r²SCAN gives Ag4TeSe (C2/c) a resistivity–mean free path product along the worst axis of 508 ×10⁻¹⁶ Ω m².

r²SCAN predicts that orthorhombic MgTiNb (Cmme, #67) has a resistivity–mean free path product along the worst axis of 38.4 ×10⁻¹⁶ Ω m².

r²SCAN predicts that tetragonal Sc8Rh (I4/mmm, #139) has a resistivity–mean free path product along the worst axis of 28.1 ×10⁻¹⁶ Ω m² and a degree of transport spin polarisation of -17 %.

r²SCAN predicts that orthorhombic MoNi2Rh (Pmm2, #25) has a resistivity–mean free path product along the worst axis of 17.0 ×10⁻¹⁶ Ω m².

r²SCAN gives tetragonal TiNi9As2 (P4/mmm, #123) a resistivity–mean free path product along the worst axis of 35.2 ×10⁻¹⁶ Ω m² and a degree of transport spin polarisation of 45 %.

r²SCAN gives Nb4Ni2In5 (P2/m) a resistivity–mean free path product along the worst axis of 30.5 ×10⁻¹⁶ Ω m².

r²SCAN predicts that monoclinic CaLa2Pd4Ga2 (C2/m, #12) has a resistivity–mean free path product along the worst axis of 26.8 ×10⁻¹⁶ Ω m².

r²SCAN gives tetragonal TiTa3 (P4/mmm, #123) a resistivity–mean free path product along the worst axis of 6.31 ×10⁻¹⁶ Ω m².

r²SCAN gives tetragonal Li2ScHfPd2In2 (P-4m2, #115) a resistivity–mean free path product along the worst axis of 27.6 ×10⁻¹⁶ Ω m².

r²SCAN gives Zr2CoSi (Pmc21) a resistivity–mean free path product along the worst axis of 37.9 ×10⁻¹⁶ Ω m².

r²SCAN predicts that hexagonal ScCuZn (P-62m, #189) has a resistivity–mean free path product along the worst axis of 15.8 ×10⁻¹⁶ Ω m².

r²SCAN gives tetragonal La2ZnGa (P4/mmm, #123) a resistivity–mean free path product along the worst axis of 18.0 ×10⁻¹⁶ Ω m².

r²SCAN predicts that monoclinic La8CoNiRu2 (P2/m, #10) has a resistivity–mean free path product along the worst axis of 33.3 ×10⁻¹⁶ Ω m².

r2SCAN+rVV10 gives orthorhombic Y4RuSe2 (Cmcm, #63) a resistivity–mean free path product along the worst axis of 66.7 ×10⁻¹⁶ Ω m².

r²SCAN gives orthorhombic Er3Cu4Sn4 (Immm, #71) a resistivity–mean free path product along the worst axis of 49.2 ×10⁻¹⁶ Ω m².

r²SCAN predicts that Ca2PtSi3 (P6/mmm) has a resistivity–mean free path product along the worst axis of 36.7 ×10⁻¹⁶ Ω m².

r²SCAN gives monoclinic Ni2RhCu5 (C2/m, #12) a resistivity–mean free path product along the worst axis of 18.4 ×10⁻¹⁶ Ω m².

r²SCAN predicts that tetragonal MgVGe (P4/nmm, #129) has a resistivity–mean free path product along the worst axis of 238 ×10⁻¹⁶ Ω m².

r²SCAN gives orthorhombic Fe3B (Pnma) a resistivity–mean free path product along the worst axis of 15.7 ×10⁻¹⁶ Ω m² and a degree of transport spin polarisation of 69 %.

r²SCAN gives orthorhombic Sr4Pt3Ag (Pmm2, #25) a resistivity–mean free path product along the worst axis of 44.5 ×10⁻¹⁶ Ω m².

r²SCAN predicts that VCr2Ge (P42/mmc) has a resistivity–mean free path product along the worst axis of 18.9 ×10⁻¹⁶ Ω m².

r²SCAN predicts that tetragonal Zr3Cu4 (I4/mmm, #139) has a resistivity–mean free path product along the worst axis of 36.8 ×10⁻¹⁶ Ω m² and a degree of transport spin polarisation of -17 %.

r²SCAN gives monoclinic Pd8Pt2Ge (C2/m, #12) a resistivity–mean free path product along the worst axis of 14.2 ×10⁻¹⁶ Ω m².

r²SCAN predicts that tetragonal ZrPd5Zn4 (P4/mmm, #123) has a resistivity–mean free path product along the worst axis of 21.8 ×10⁻¹⁶ Ω m².